{"compound": "ZrCl3", "space_group": "P63/mcm", "method": "rVV10", "Zr spin moment [μB]": 0.00}